- ordered Rb0.5K0.5AlSn [P4mm]: r2SCAN mean Rb Bader volume 31.8 Å3, mean K Bader volume 24.7 Å3, mean Al Bader volume 17.6 Å3, mean Sn Bader volume 48.3 Å3